Computed values

* hcp osmium: DFT-PBE volume of the unit cell 28.26 Å³, number of atoms in the cell 2
* mercury difluoride (HgF$_2$) in P$\bar{3}$m1, no. 164: rev-vdW-DF2 volume of the unit cell 45.99 Å³, number of atoms in the cell 3
* V$_2$Pd$_2$N in R$\bar{3}$m, no. 166: DFT-r2SCAN volume of the unit cell (hexagonal axes) 184.8 Å³, number of atoms in the cell 15
* Ba$_4$OSe$_3$ in R$\bar{3}$m, no. 166: DFT-r2SCAN volume of the unit cell (hexagonal axes, Z = 3) 772.2 Å³, volume per atom 32.18 Å³
* La$_3$Tl in Pm$\bar{3}$m, no. 221: DFT-r2SCAN volume of the unit cell (Z = 1) 130.9 Å³
* SrSi$_2$S$_5$ in I$\bar{4}$2d, no. 122: DFT-r2SCAN volume of the unit cell (Z = 8) 1524 Å³, volume per atom 23.81 Å³
* silver(I) phosphate (Ag$_3$PO$_4$) in P$\bar{4}$3n, no. 218: revPBE+D3 volume of the unit cell 220.2 Å³, number of atoms in the cell 16
* TiSi3C4 in P3m1: DFT-PBE volume of the unit cell (Z = 1) 89.66 Å³, volume per atom 11.21 Å³
* ZrSnS$_4$ in P2/m, no. 10: r2SCAN+D3(BJ) volume of the unit cell 138.1 Å³, number of atoms in the cell 6, volume per atom 23.01 Å³
* MoTeO6 in R-3: r2SCANh volume of the unit cell (hexagonal axes) 287.5 Å³, number of formula units Z 3
* wolframite-type nickel(II) molybdate: DFT-r2SCAN volume of the unit cell 125.9 Å³, number of formula units Z 2, volume per atom 10.49 Å³
* In$_3$Ga$_3$AsSb$_5$ in Cm, no. 8: DFT-r2SCAN volume of the unit cell 740.3 Å³, number of formula units Z 2, volume per atom 30.85 Å³
* Mn$_3$FeSb$_4$ in P2/m, no. 10: DFT-PBE volume of the unit cell (8 atoms) 156.9 Å³
* forsterite (dimagnesium silicate) in Pnma, no. 62: AM05 volume of the unit cell (Z = 4) 293.7 Å³
* CaMgInP$_2$ in R$\bar{3}$m, no. 166: r2SCAN+rVV10 volume of the unit cell (hexagonal axes) 690.9 Å³, number of formula units Z 6, volume per atom 23.03 Å³
* SnBiAsS in R3m: rev-vdW-DF2 volume of the unit cell (hexagonal axes, 12 atoms) 317.6 Å³, volume per atom 26.47 Å³